Calculated properties

Formula & Symmetry & Theory & Remark & Magnetic moment [μB per formula unit] \\
\hline
SbSeI & Pnma & HSE06+D3 & - & 0.00 \\
Mn4CoPt15 & P4/mmm & r²SCAN & - & 21.74 \\
Ti2CrPt9 & P4/mmm & r²SCAN & - & 3.47 \\
PbBi3Te2 & P-3m1 & r²SCAN+rVV10 & - & 0.00 \\
GeV5C5Sn & Pmm2 & GGA-PBEsol & another spin order may be lower & 2.03 \\
Nb2BN & Cmcm & r²SCAN & - & 0.00 \\
TiVFe4Si2 & R-3m & r²SCAN & - & 0.00 \\
Ca5MnBi2N2 & P4/mmm & r²SCAN+rVV10 & - & 0.00 \\
Sr2PI & R-3m & r²SCAN+rVV10 & - & 0.00 \\
AgZn2InS4 & P-3m1 & r²SCANh & - & 0.00 \\
Cr3Co4Zn & R-3m & BEEF-vdW & another spin order may be lower & 8.04 \\
SmFe2Co2B & Cmm2 & r²SCAN & 4f moments left out & 0.00 \\
Li6MgF8 & Fm-3m & r²SCAN & - & 0.00 \\
Mg2ZnP2 & P3m1 & r²SCAN+rVV10 & - & 0.00 \\
TiFeSb & P4/nmm & r²SCAN & - & 1.19 \\
Fe2Co3Ga & P-3m1 & r²SCAN & - & 10.0 \\
NpHBr5 & C2/c & r²SCAN+rVV10 & - & 3.00 \\
Al2SnF8 & P2/c & r²SCAN & - & 0.00 \\
Ti2WB2C2 & R-3m & r²SCAN & - & 0.00 \\
CaCuF6 & C2/m & GGA-PBEsol & doubtful: the run may have ended in a false, metastable or unconverged electronic or spin state & 0.00 \\
Sr2Fe2Ge2N & C2/m & r²SCAN & - & 0.00 \\
Li2Mn3AsO8 & C2/m & PBE+U & another spin order may be lower & 4.00 \\
CsPb2F5 & I-4m2 & PBE0 & - & 0.00 \\
Ti3Sn2O10 & Cmm2 & r²SCAN & - & 0.00 \\
Sc2VO5 & P1 & HSE & the magnetic order is undecided & 1.00 \\
Ba2YTaO6 & Fm-3m & r²SCAN & - & 0.00 \\
Co2ZrAl & Fm-3m & GGA-PBE & - & 1.0 \\
MnNiF4 & Cmmm & LDA+U & - & 3.0 \\
Ca3Pt8Hg & R3m & r²SCAN+rVV10 & - & 0.00 \\
Ca3CdTe2Br4 & R3m & HSE06+D3 & - & 0.00 \\
RbNi2P2 & I4/mmm & r²SCAN+rVV10 & - & 0.00 \\
ScNi4Au & F-43m & r²SCAN & the magnetic order is undecided & 1.23 \\